Computed values

| formula | symmetry | method | unit cell volume (Z = 4) [Å³] |
|---|---|---|---|
| ThAl | Cmcm | DFT-r2SCAN | 216.1 |